{"formula": "OsRuFe2P8", "sg": "C2/m", "xc": "r2SCAN", "unit-cell volume [Å³]": 328.9, "number of atoms in the cell": 24}
{"formula": "Rb4AuBr3", "sg": "Cmmm", "xc": "r2SCAN", "volume of the unit cell (Z = 2) [Å³]": 667.7}
{"formula": "RbAgPtF6", "sg": "P312", "xc": "LDA", "unit-cell volume (9 atoms) [Å³]": 156.5}
{"formula": "L12 TiPt3", "sg": "Pm-3m", "xc": "EAM (force field)", "volume of the unit cell [Å³]": 61.96, "number of atoms in the cell": 4}
{"formula": "TaTi3Si2Ge2", "sg": "Pm", "xc": "PBEsol", "cell volume V [Å³]": 121.4, "number of atoms in the cell": 8}
{"formula": "C9H5N", "sg": "P-1", "xc": "rVV10", "volume of the unit cell [Å³]": 325.3, "number of atoms in the cell": 30}
{"formula": "PtCo2Si6", "sg": "Immm", "xc": "PET-OMat-S (machine-learned potential)", "cell volume V [Å³]": 249.9, "number of formula units Z": 2}
{"formula": "ordered InP0.5Sb0.5", "sg": "R3m", "xc": "PET-OMat-S (machine-learned potential)", "cell volume V (hexagonal axes) [Å³]": 376.3, "number of atoms in the cell": 12}
{"formula": "BaTiAsPO8", "sg": "P3", "xc": "SevenNet-l3i5 (machine-learned potential)", "conventional cell volume (Z = 1) [Å³]": 175.7}
{"formula": "MnRhSn", "sg": "P6_3/mmc", "xc": "r2SCAN", "volume of the conventional unit cell [Å³]": 99.66, "number of atoms in the cell": 6, "volume per atom [Å³]": 16.61}
{"formula": "WMoSe6", "sg": "P4/mmm", "xc": "PBE", "unit cell volume (8 atoms) [Å³]": 241.8}
{"formula": "Y3N2", "sg": "C2/m", "xc": "r2SCAN", "unit cell volume (Z = 2) [Å³]": 184.2, "volume per atom [Å³]": 18.42}
{"formula": "K2Li2TiSe4", "sg": "C222", "xc": "HSE06", "volume of the conventional unit cell (Z = 2) [Å³]": 495.0, "volume per atom [Å³]": 27.50}
{"formula": "Ba6MgAu", "sg": "I4/mmm", "xc": "PET-OMat-S (machine-learned potential)", "unit cell volume (Z = 2) [Å³]": 804.1}
{"formula": "Ag2Au4S3", "sg": "P-3m1", "xc": "r2SCAN+rVV10", "cell volume V (Z = 2) [Å³]": 443.0}
{"formula": "Tl2MgZnH6", "sg": "Fm-3m", "xc": "PBE", "volume of the conventional unit cell [Å³]": 515.1, "number of formula units Z": 4}
{"formula": "L12 ScRh3", "xc": "r2SCAN0", "volume of the conventional unit cell (4 atoms) [Å³]": 57.84}
{"formula": "BiCr(SeO3)3", "sg": "P212121", "xc": "r2SCAN+U", "unit-cell volume (56 atoms) [Å³]": 833.8}
{"formula": "LiBiS2", "sg": "P4/nmm", "xc": "r2SCAN+rVV10", "unit cell volume [Å³]": 181.5, "number of formula units Z": 2}
{"formula": "SnC2O6", "sg": "C222", "xc": "MACE-MPA-0 (machine-learned potential)", "remark": "doubtful: it relaxed to a cell whose proportions differ from the given one's by over 8%", "unit cell volume (Z = 2) [Å³]": 218.9, "volume per atom [Å³]": 12.16}
{"formula": "GdNi(SO4)(OH)3", "sg": "Pnma", "xc": "r2SCAN+U", "cell volume V (Z = 4) [Å³]": 529.9}
{"formula": "LiNbO2F2", "sg": "P2_1", "xc": "r2SCANh", "cell volume (Z = 2) [Å³]": 135.5}
{"formula": "LiY7Cu16O32", "sg": "P1", "xc": "HSE06", "volume of the conventional unit cell (Z = 1) [Å³]": 597.5, "volume per atom [Å³]": 10.67}
{"formula": "CdVBr4", "sg": "C2/m", "xc": "r2SCAN+U+rVV10", "unit-cell volume (12 atoms) [Å³]": 327.8}
{"formula": "copper indium disulfide", "sg": "R3m", "xc": "PET-OMat-S+D3(BJ) (machine-learned potential)", "unit-cell volume (hexagonal axes, 12 atoms) [Å³]": 249.7}
{"formula": "rock salt zinc monoxide", "xc": "r2SCAN", "conventional cell volume [Å³]": 77.92, "number of formula units Z": 4}
{"formula": "HfNbRuN3", "sg": "P312", "xc": "HSE06", "conventional cell volume (12 atoms) [Å³]": 128.6}
{"formula": "CrSn", "sg": "P213", "xc": "PBEsol", "remark": "not the ground state", "unit cell volume (Z = 4) [Å³]": 134.1}
{"formula": "TaCr5", "sg": "Cmmm", "xc": "r2SCAN", "cell volume (Z = 2) [Å³]": 149.8}
{"formula": "Mg22Ti6O27", "sg": "R-3m", "xc": "r2SCAN", "cell volume V (hexagonal axes, 165 atoms) [Å³]": 1572}
{"formula": "Pb3HfZrTiO9", "sg": "P3m1", "xc": "PBE+U", "unit-cell volume (15 atoms) [Å³]": 212.6}
{"formula": "Ta2TiCo9", "sg": "P-3m1", "xc": "EAM (force field)", "conventional cell volume (Z = 1) [Å³]": 149.6, "volume per atom [Å³]": 12.46}